Computed values

At the r²SCANh level, Be$_{2}$ZnLi$_{2}$Se$_{4}$ (space group I$\bar{4}$2m, tetragonal) shows a total magnetic moment per formula unit of 0.00 μB.

At the r2SCAN level, LaCa$_{2}$SbO$_{6}$ (space group P2$_{1}$/c, monoclinic) shows a total magnetic moment per formula unit of 0.00 μB.

At the r2SCAN level, Co$_{3}$ScC (space group Pm$\bar{3}$m, cubic) shows a total magnetic moment per formula unit of 3.21 μB.

According to r²SCAN+rVV10, Cs$_{3}$Sb$_{2}$I$_{9}$ (cesium antimony iodide) (space group P$\bar{3}$m1, trigonal) has a total magnetic moment per formula unit of 0.00 μB.

At the r2SCAN level, Fr2K(CO3)2 (space group C2/m) shows a total magnetic moment per formula unit of 1.00 μB.

According to rSCAN, Ni$_{2}$FeMn (space group C2/m, monoclinic) (remark: not the ground state) has a total magnetic moment per formula unit of 7.7 μB.

According to r2SCAN, Al$_{4}$PtBaSi$_{2}$ (space group P4/mmm, tetragonal) has a total magnetic moment per formula unit of 0.00 μB.

According to rev-vdW-DF2, 3R-tantalum disulfide has a total magnetic moment per formula unit of 0.00 μB.

According to r2SCAN, Bi$_{2}$CuF$_{8}$ (space group C2/m, monoclinic) (remark: another spin order may be lower) has a total magnetic moment per formula unit of 1.00 μB.

According to r²SCAN+rVV10, SrHf2Se4 (space group Cmcm) has a total magnetic moment per formula unit of 0.00 μB.

At the r2SCAN level, RuAgCo (space group P2/m, monoclinic) (remark: another spin order may be lower) shows a total magnetic moment per formula unit of 3.27 μB.

At the LDA level, GaTi$_{3}$C$_{2}$ MAX phase shows a total magnetic moment per formula unit of 0.00 μB.

At the r2SCAN level, K2Te (space group P42/mnm) shows a total magnetic moment per formula unit of 0.00 μB.

At the r2SCAN level, Au$_{4}$K$_{2}$S$_{3}$ (space group I$\bar{4}$2m, tetragonal) shows a total magnetic moment per formula unit of 0.00 μB.

According to r2SCAN, RbXeF$_{7}$ (space group Cm, monoclinic) has a total magnetic moment per formula unit of 0.00 μB.

At the HSE12s level, CuNi$_{3}$ (space group I4/mmm, tetragonal) (remark: doubtful: the run may have ended in a false, metastable or unconverged electronic or spin state) shows a total magnetic moment per formula unit of 2.38 μB.

At the r2SCAN level, CaHF (calcium hydride fluoride) (space group P4$_{2}$/mmc, tetragonal) shows a total magnetic moment per formula unit of 0.00 μB.

At the PBEsol level, Cr$_{2}$Ti$_{2}$HfN$_{5}$ (space group R3m, rhombohedral) (remark: another spin order may be lower) shows a total magnetic moment per formula unit of 4.21 μB.

At the r2SCAN level, FeTiTe (space group F-43m) shows a total magnetic moment per formula unit of 0.00 μB.

According to r2SCAN, SrWO$_{4}$ (strontium tungstate) (space group I4$_{1}$/amd, tetragonal) has a total magnetic moment per formula unit of 0.00 μB.

According to HISS, Sr2UNiO6 (space group Fm-3m) (remark: another spin order may be lower) has a total magnetic moment per formula unit of 2.0 μB.

According to PBE, MnMgSe$_{2}$ (space group P$\bar{3}$m1, trigonal) (remark: not the ground state) has a total magnetic moment per formula unit of 5.0 μB.

At the r²SCAN+rVV10 level, ULi$_{2}$F$_{8}$ (space group I4/m, tetragonal) shows a total magnetic moment per formula unit of 0.00 μB.

At the r2SCAN level, IrCoZr$_{4}$ (space group I422, tetragonal) shows a total magnetic moment per formula unit of 0.00 μB.

At the r²SCAN+rVV10 level, barite-type barium manganate shows a total magnetic moment per formula unit of 1.00 μB.

At the r2SCAN level, ZrMn2C2 (space group P-3m1) shows a total magnetic moment per formula unit of 0.00 μB.

At the AM05 level, FePt$_{2}$Ni (space group P4/mmm, tetragonal) shows a total magnetic moment per formula unit of 4.74 μB.

According to r²SCAN+U+rVV10, Co$_{2}$CaTe$_{3}$O$_{8}$Cl$_{2}$ (space group P2$_{1}$/c, monoclinic) has a total magnetic moment per formula unit of 0.00 μB.

At the r2SCAN level, Sn$_{3}$Ga$_{4}$Pt$_{3}$ (space group Im$\bar{3}$m, cubic) shows a total magnetic moment per formula unit of 0.00 μB.

According to r2SCAN, AlNa$_{3}$F$_{7}$ (space group P$\bar{1}$, triclinic) has a total magnetic moment per formula unit of 1.00 μB.

At the r2SCAN level, K$_{2}$Ti$_{2}$O$_{5}$ (potassium dititanate) (space group C2/m, monoclinic) shows a total magnetic moment per formula unit of 0.00 μB.

According to HSE06, ZnMg$_{2}$O$_{3}$ (space group Cmcm, orthorhombic) has a total magnetic moment per formula unit of 0.00 μB.